crystal; space group; theory; result
CsNaY3(O2)F9; Ama2, orthorhombic; r2SCAN+rVV10; "volume of the unit cell 994.6 Å³; number of atoms in the cell 64; volume per atom 15.54 Å³"
Cs2BaCd2Se4; C2/m; DFT-r2SCAN; "conventional cell volume 646.1 Å³; number of formula units Z 2"